Calculated properties

At the r2SCAN+rVV10 level, PbFCl-type PbIF shows an energy of formation of -1.69 eV/atom.